First-principles data

According to r2SCAN+U, PbAc2NiO6 in C2/m has a magnitude of the Ni spin magnetic moment with spin-orbit coupling of 1.67 μB. At the DFT-r2SCAN level, rhombohedral SrNi₂Ir in R3̄m, #166 shows a magnitude of the Ni spin magnetic moment with spin-orbit coupling of 0.36 μB, a magnitude of the Ir spin magnetic moment with spin-orbit coupling of 0.36 μB and a net spin magnetic moment including spin–orbit interaction of 0.96 μB per formula unit. At the DFT-r2SCAN level, cubic WZn₆ in Fm3̄m, #225 shows a magnitude of the W spin magnetic moment with spin-orbit coupling of 0.14 μB and a net spin magnetic moment including spin–orbit interaction of 0.21 μB per formula unit. According to r2SCAN+rVV10, BaCuAmSe3 in Cmcm has a magnitude of the Am spin magnetic moment with spin-orbit coupling of 5.79 μB and a net spin magnetic moment including spin–orbit interaction of 5.86 μB per formula unit. At the DFT-r2SCAN level, orthorhombic V₂Pd₅Pt in Pbam, #55 shows a magnitude of the V spin magnetic moment with spin-orbit coupling of 1.79 μB. At the DFT-r2SCAN level, cubic CoIr₃ in Pm3̄m, #221 shows a magnitude of the Co spin magnetic moment with spin-orbit coupling of 2.00 μB. At the DFT-r2SCAN level, tetragonal Pd₉Pt₂Ag in P4/mmm, #123 shows a magnitude of the Pd spin magnetic moment with spin-orbit coupling of 0.22 μB, a magnitude of the Pt spin magnetic moment with spin-orbit coupling of 0.21 μB and a net spin magnetic moment including spin–orbit interaction of 2.28 μB per formula unit. According to r2SCAN+U, monoclinic Pu₂F₅ in C2/c, #15 has a magnitude of the Pu spin magnetic moment with spin-orbit coupling of 4.68 μB. According to DFT-r2SCAN, tetragonal Ni₃Pt₄Si in I4/mmm, #139 has a magnitude of the Pt spin magnetic moment with spin-orbit coupling of 0.18 μB and a net spin magnetic moment including spin–orbit interaction of 2.84 μB per formula unit. At the DFT-r2SCAN level, hexagonal CaNi₂Pt₃ in P6/mmm, #191 shows a magnitude of the Ni spin magnetic moment with spin-orbit coupling of 0.48 μB. At the DFT-r2SCAN level, tetragonal Rh₂NiSb in P4/mmm, #123 shows a magnitude of the Rh spin magnetic moment with spin-orbit coupling of 0.20 μB, a magnitude of the Ni spin magnetic moment with spin-orbit coupling of 0.62 μB and a net spin magnetic moment including spin–orbit interaction of 0.88 μB per formula unit. According to r2SCAN+U+rVV10, rhombohedral CsTlV₂Br₈ in R3̄, #148 has a magnitude of the V spin magnetic moment with spin-orbit coupling of 1.76 μB and a net spin magnetic moment including spin–orbit interaction of 4.00 μB per formula unit.